Simulation summary

[r2SCAN] MnCo2Al3 in P4/mmm, #123: Drude plasma energy ħΩ_p = 3.61 eV, √⟨v_F²⟩ = 4.52 ×10⁵ m/s, ρ·λ = 17.9 ×10⁻¹⁶ Ω m², smallest principal plasma frequency = 1.45 eV, ħω_p (max) = 4.30 eV, ρ0λ along the best axis = 12.6 ×10⁻¹⁶ Ω m²
[r2SCAN] TiMo2Si6 in C222, #21: Drude plasma energy ħΩ_p = 2.09 eV, √⟨v_F²⟩ = 2.58 ×10⁵ m/s, ρ·λ = 33.9 ×10⁻¹⁶ Ω m², smallest principal plasma frequency = 1.73 eV, ħω_p (max) = 2.48 eV, ρ0λ along the best axis = 28.6 ×10⁻¹⁶ Ω m²
[r2SCAN] V5Rh4Pt in P4/mmm: Drude plasma energy ħΩ_p = 5.35 eV, √⟨v_F²⟩ = 4.06 ×10⁵ m/s, ρ·λ = 7.59 ×10⁻¹⁶ Ω m², smallest principal plasma frequency = 4.76 eV, ħω_p (max) = 5.62 eV, ρ0λ along the best axis = 6.64 ×10⁻¹⁶ Ω m²
[r2SCAN] TiTa6W2 in C2/m, #12: Drude plasma energy ħΩ_p = 5.46 eV, √⟨v_F²⟩ = 4.49 ×10⁵ m/s, ρ·λ = 7.74 ×10⁻¹⁶ Ω m², smallest principal plasma frequency = 4.11 eV, ħω_p (max) = 7.06 eV, ρ0λ along the best axis = 4.68 ×10⁻¹⁶ Ω m²
[r2SCAN] YRhCu in P-6m2, #187: Drude plasma energy ħΩ_p = 4.31 eV, √⟨v_F²⟩ = 5.23 ×10⁵ m/s, ρ·λ = 14.1 ×10⁻¹⁶ Ω m², smallest principal plasma frequency = 3.65 eV, ħω_p (max) = 4.60 eV, ρ0λ along the best axis = 12.4 ×10⁻¹⁶ Ω m²
[r²SCAN+rVV10] KEuS2 in R-3m, #166: Drude plasma energy ħΩ_p = 1.27 eV, √⟨v_F²⟩ = 1.47 ×10⁵ m/s, ρ·λ = 56.7 ×10⁻¹⁶ Ω m², smallest principal plasma frequency = 0.38 eV, ħω_p (max) = 1.54 eV, ρ0λ along the best axis = 40.6 ×10⁻¹⁶ Ω m²
[r2SCAN] ScRh3Ga2 in P-3m1, #164: Drude plasma energy ħΩ_p = 3.82 eV, √⟨v_F²⟩ = 5.79 ×10⁵ m/s, ρ·λ = 21.0 ×10⁻¹⁶ Ω m², smallest principal plasma frequency = 3.44 eV, ħω_p (max) = 3.99 eV, ρ0λ along the best axis = 19.7 ×10⁻¹⁶ Ω m²
[r2SCAN] Pd2Bi in Cmcm, #63: Drude plasma energy ħΩ_p = 4.90 eV, √⟨v_F²⟩ = 5.85 ×10⁵ m/s, ρ·λ = 13.1 ×10⁻¹⁶ Ω m², smallest principal plasma frequency = 4.10 eV, ħω_p (max) = 5.80 eV, ρ0λ along the best axis = 10.0 ×10⁻¹⁶ Ω m²
[r2SCAN] MgCuAu4 in C2/m, #12: Drude plasma energy ħΩ_p = 7.32 eV, √⟨v_F²⟩ = 11.2 ×10⁵ m/s, ρ·λ = 10.7 ×10⁻¹⁶ Ω m², smallest principal plasma frequency = 6.61 eV, ħω_p (max) = 8.09 eV, ρ0λ along the best axis = 8.98 ×10⁻¹⁶ Ω m²
[r²SCAN+U] Rb4CaPu3O8 in R-3m, #166: Drude plasma energy ħΩ_p = 0.68 eV, √⟨v_F²⟩ = 1.04 ×10⁵ m/s, ρ·λ = 117 ×10⁻¹⁶ Ω m², smallest principal plasma frequency = 0.15 eV, ħω_p (max) = 0.83 eV, ρ0λ along the best axis = 79.7 ×10⁻¹⁶ Ω m²
[r2SCAN] W3Ru3Pt2 in Pmmm: Drude plasma energy ħΩ_p = 4.81 eV, √⟨v_F²⟩ = 4.59 ×10⁵ m/s, ρ·λ = 11.0 ×10⁻¹⁶ Ω m², smallest principal plasma frequency = 4.18 eV, ħω_p (max) = 5.19 eV, ρ0λ along the best axis = 9.11 ×10⁻¹⁶ Ω m²
[r2SCAN] HoIn in Pm-3m: Drude plasma energy ħΩ_p = 4.13 eV, √⟨v_F²⟩ = 6.00 ×10⁵ m/s, ρ·λ = 19.6 ×10⁻¹⁶ Ω m²